Simulation summary

rhombohedral B6CsO12Sb (R-3) / r2SCAN+rVV10 / volume of the unit cell (hexagonal axes, 60 atoms) 709.8 Å³
tetragonal AlGaIn2Sb4 (I-42m) / PET-MAD-S 1.6+D3(BJ) (machine-learned potential) / unit cell volume 503.8 Å³ / number of atoms in the cell 16
2H-Ag / SevenNet-0 (machine-learned potential) / conventional cell volume 36.18 Å³ / number of atoms in the cell 2
monoclinic As4Ba3Si2 (C2/c) / r2SCAN+rVV10 / unit cell volume 1088 Å³ / number of formula units Z 4 / volume per atom 30.22 Å³
tetragonal BiCoGaO6 (P42nm) / r2SCAN+U+rVV10 / conventional cell volume (Z = 2) 190.6 Å³
orthorhombic Cs3Se3TaTe (Cmc21) / HSE06 hybrid DFT / unit cell volume 1405 Å³ / number of atoms in the cell 32
InGa2N3 (Cmc21) / DFT (PBEsol) / volume of the unit cell (Z = 4) 301.9 Å³
monoclinic O3Sn2 (P21/c) / optB86b-vdW / unit cell volume 306.0 Å³ / number of formula units Z 4
SbGa7PAs7 (Cm) / MACE-MPA-0 (machine-learned potential) / volume of the unit cell (32 atoms) 775.3 Å³
ScAuSi (P-6m2) / DFT (PBEsol) / unit cell volume (6 atoms) 103.5 Å³
monoclinic P2SSe2 (C2/m) / DFT-LDA / unit cell volume (Z = 4) 393.5 Å³
ZrNb3C4 (Cmmm) / BLYP / volume of the unit cell (16 atoms) 193.5 Å³
cubic Cd3GaN (Pm-3m) / WC / unit cell volume 93.92 Å³ / number of formula units Z 1
monoclinic C4H12N6O4S2 (C2/c) / r2SCAN+rVV10 / volume of the unit cell (112 atoms) 1061 Å³ / volume per atom 9.470 Å³
orthorhombic CuNi3Pt6Ru6 (Fmm2) / DFT (PBEsol) / cell volume 856.6 Å³ / number of formula units Z 4
tetragonal Ga2Ti3 (P4/mbm) / HSE03 / unit cell volume 162.3 Å³ / number of atoms in the cell 10
orthorhombic I3In2Na (Immm) / DFT-LDA / cell volume 425.0 Å³ / number of atoms in the cell 12
orthorhombic GeN2Sn (Ima2) / DFT (PBE) / unit cell volume 230.0 Å³ / number of formula units Z 4
rhombohedral CdHgSTe (R3m) / DFT (PBEsol) / conventional cell volume (hexagonal axes) 710.8 Å³ / number of atoms in the cell 24
tetragonal AlCoNbRh (P4mm) / DFT (PBEsol) / volume of the unit cell 53.46 Å³ / number of atoms in the cell 4
CaSe2 (I4/mmm) / DFT (PBE) / unit cell volume 172.6 Å³ / number of formula units Z 2 / volume per atom 28.77 Å³
monoclinic H2LaO4Yb (Pm) / PET-OMat-S (machine-learned potential) / conventional cell volume 96.12 Å³ / number of formula units Z 1
CdBe5S5Se (P3m1) / r2SCAN-L / unit-cell volume 197.0 Å³ / number of atoms in the cell 12
AgAl3 (Pm-3m) / r2SCAN meta-GGA / volume of the conventional unit cell (4 atoms) 66.02 Å³ / volume per atom 16.51 Å³